DFT results

Within HSE06+D3(BJ), trigonal ordered In0.5Ga0.5Se0.875Te0.125 (P3m1, No. 156) is found to have a calculated VBM–CBM gap of 1.07 eV.
As measured, MoCl5 (C2/m) has a Curie temperature of 22 K and a Curie-Weiss temperature of 23 K. Within r2SCAN+U+rVV10, MoCl5 (P-1) is found to have a magnetic Curie temperature of 23 K, a magnetic transition temperature from mean-field theory (MFT) of 55 K, a Curie-Weiss temperature θCW of 55 K and a magnon bandwidth of 54 meV.
Within hybrid DFT (HSE06), a nitrogen monovacancy in rhombohedral strontium cyanate (SrC2O2N2) (R3c, No. 161) (18b position, fractional coordinates 0.04, 0.13, 0.38) is found to have a charge-state transition level (1+/0) referenced to the VBM of 3.02 eV, a charge-state transition level (1+/0) under the CBM of 2.36 eV, a charge-state transition level (0/1−) referenced to the VBM of 4.28 eV and a charge-state transition level (0/1−) under the CBM of 1.10 eV.
monoclinic CuHg2TeO6 (C2/m, No. 12) was studied in DFT (r2SCAN), where its heat of formation equals -0.72 eV atom⁻¹.
tetragonal CoNiGa2Ge2 (P-4m2, No. 115) was studied in DFT (LDA) (remark: doubtful: it includes the strain energy of another functional's geometry), where its enthalpy of mixing ΔH_mix from the P4/nmm end members CoGaGe and NiGaGe equals 6.597 meV/atom.
triclinic MnN2S2 (P-1, No. 2) was studied in r2SCAN+rVV10 shifted to the HSE06 gap, where its n∞ equals 2.84, its ε∞ equals 8.04, its 589 nm refractive index equals 2.94, its birefringence Δn at long wavelengths equals 0.753, its birefringence at a wavelength of 589 nm equals 0.921 and its direct absorption edge (α = 1 μm⁻¹) equals 1.48 eV.
Within DFT (r2SCAN), cubic Ca6Ir7Al16 (Fm-3m, No. 225) is found to have a DOS(EF) (with SOC) of 0.36 per eV per atom and a cohesive energy with SOC of 4.77 eV atom⁻¹.
orthorhombic AgHgSI (Pmma, No. 51) ((001)-plane biaxial strain: +2.4%, cell clamped out of plane) was studied in GW (G₀W₀@r2SCAN), where its calculated VBM–CBM gap equals 2.37 eV.
Within r2SCAN and r2SCAN+rVV10, orthorhombic ScAlSe3 (Ama2, No. 40) (remark: signs depend on the cell's orientation) is found to have an EO coefficient r33 of 2.62 pm/V, an EO coefficient r23 of -1.48 pm/V, an EO coefficient r51 of -0.69 pm/V, an EO coefficient r13 of -0.33 pm/V and an EO coefficient r42 of -0.13 pm/V.
Within r2SCAN+U, trigonal NiGeIrO6 (P-31c, No. 163) is found to have an average volume per atom of 10.3 Å^3/atom.
Within PET-MAD-S 1.6 (machine-learned potential), monoclinic Cd3Hg2ZnTe6 (Cm, No. 8) (ε_biax = -1.5% in the (001) plane) is found to have a strain energy Es of 3.180 meV/atom and an average in-plane normal stress (+ tensile, − compressive) of -1.005 GPa.
Within DFT (r2SCAN), rhombohedral Zr3O (R-3c, No. 167) (temperature: 300 K) (remark: metallic, and in good metals electrons carry most of the heat; the lattice part leaves out scattering by electrons, so may be too high) is found to have an electronic part of the thermal conductivity at 300 K derived from the electrical resistivity via the W–F law of 13 W/mK, a phonon thermal conductivity (κph) of 16 W/mK, an isotope-pure lattice thermal conductivity (LTC) of 18 W/mK, a lattice thermal conductivity at a grain size of 100 nm of 11 W/mK, a phonon thermal diffusivity of 8.0 mm²/s, a volumetric heat capacity at constant volume of 2.05 MJ/(m³ K) and a heat-capacity-weighted anharmonic phonon linewidth as a percentage of frequency of 0.47.
rhombohedral Ag3CuBr8 (R-3m, No. 166) (under an applied pressure of 2 GPa) was studied in hybrid DFT (HSE06), where its calculated VBM–CBM gap equals 0.00 eV.
Within DFT (r2SCAN), Ba2AuGe (P21/m) is found to have a dNN(Au–Ge) of 2.76 angstrom and a dNN(Ba–Au) of 3.31 angstrom.
Bi4Si3O12(110) on an In2O3(110) substrate was studied in r2SCAN+rVV10, where its ideal work of separation (W_sep) equals 1.27 J/m2, its shortest nearest-neighbour distance across the interface equals 2.07 angstrom and its interface dipole potential equals 0.882 eV.
tetragonal Sc3Nb (I4/mmm, No. 139) was studied in DFT (r2SCAN), where its mean Bader atomic volume of scandium equals 14.7 Å3 and its mean Bader atomic volume of niobium equals 44.5 Å3.